First-principles data

SOGGA11 predicts that rhombohedral Cr1 O3 Sb1 in R3c, No. 161 has a cell volume (hexagonal axes, Z = 6) of 373.6 Å³.

SevenNet-l3i5 (machine-learned potential) predicts that trigonal C2 Hf1 Nb1 in P-3m1, No. 164 has a unit cell volume (4 atoms) of 50.27 Å³.

PBEsol predicts that tetragonal Mg1 Se4 Si1 Tl2 in I-42m, No. 121 has a unit cell volume (Z = 2) of 409.6 Å³ and a volume per atom of 25.60 Å³.

r2SCAN gives W3TeS5 in P31m a cell volume V of 366.1 Å³, a number of atoms in the cell of 18 and a volume per atom of 20.34 Å³.

EAM (force field) gives trigonal copper dialuminide (CuAl2) in P-3m1, No. 164 (remark: doubtful: it relaxed to a cell whose proportions differ from the given one's by over 8%) a unit cell volume of 45.46 Å³ and a number of atoms in the cell of 3.

PBEsol gives rhombohedral Co1 Pd1 in R-3m, No. 166 a unit-cell volume (hexagonal axes, Z = 3) of 76.86 Å³ and a volume per atom of 12.81 Å³.

MACE-MPA-0 (a learned potential that was trained on PBE), at its own relaxed structure and not DFT's predicts that orthorhombic lead tetraborate (PbB4O7) in Pmn21, No. 31 has a cell volume of 211.2 Å³ and a number of formula units Z of 2.

rev-vdW-DF2 gives cyclododecasulfur (sulfur) a unit-cell volume (24 atoms) of 607.2 Å³.

LDA predicts that rhombohedral Hg1 S1 Te1 Zn1 in R3m, No. 160 has a unit cell volume (hexagonal axes) of 608.1 Å³, a number of formula units Z of 6 and a volume per atom of 25.34 Å³.

MACE-MPA-0 (machine-learned potential) predicts that CsLiBi2O6 in R3 has a cell volume (hexagonal axes, 30 atoms) of 470.8 Å³.

r2SCAN predicts that hexagonal zinc oxide (ZnO) in P63mc, No. 186 has a unit-cell volume (Z = 4) of 94.80 Å³ and a volume per atom of 11.85 Å³.

r2SCAN gives orthorhombic Ba2 Cl2 O1 in Cmmm, No. 65 a unit cell volume (10 atoms) of 279.9 Å³.

HSE06 gives tetragonal Ag1 Al1 Zr2 in P4/mmm, No. 123 a cell volume of 77.60 Å³, a number of formula units Z of 1 and a volume per atom of 19.40 Å³.

r2SCAN+rVV10 gives rhombohedral As1 Bi1 Pb1 Te1 in R3m, No. 160 a conventional cell volume (hexagonal axes) of 369.5 Å³ and a number of atoms in the cell of 12.

r2SCAN predicts that orthorhombic Si3 Sr2 Zn1 in Fmmm, No. 69 has a volume of the unit cell (Z = 8) of 1110 Å³.

PET-MAD-S 1.6 (machine-learned potential) predicts that Cu4BiP3S4 in Pm has a conventional cell volume of 228.2 Å³, a number of atoms in the cell of 12 and a volume per atom of 19.02 Å³.

r2SCAN gives tetragonal rubidium uranate (Rb2UO4) in I4/mmm, No. 139 a cell volume V (Z = 2) of 265.4 Å³.

PET-MAD-S 1.6 (machine-learned potential) predicts that hexagonal silicon carbide (SiC) in P63/mmc, No. 194 has a cell volume V (4 atoms) of 33.30 Å³ and a volume per atom of 8.326 Å³.

BEEF-vdW gives rhombohedral Br1 Ca4 I1 N2 in R-3m, No. 166 a unit cell volume (hexagonal axes) of 537.5 Å³ and a number of formula units Z of 3.

PBEsol predicts that monoclinic Al3 As2 Sb1 in P2/m, No. 10 has a volume of the unit cell (Z = 2) of 238.1 Å³ and a volume per atom of 19.85 Å³.

EAM (force field) predicts that Fe6CoNi in Amm2 has a conventional cell volume (16 atoms) of 185.4 Å³.

AM05 gives BaMgAg2Al in I-4m2 a unit cell volume (Z = 2) of 243.2 Å³.

HSE06 gives hexagonal silica (SiO2) in P6322, No. 182 a cell volume V (12 atoms) of 192.1 Å³.

PBEsol predicts that hexagonal N6 Ti1 Zr5 in P-6m2, No. 187 has a volume of the conventional unit cell of 136.9 Å³ and a number of formula units Z of 1.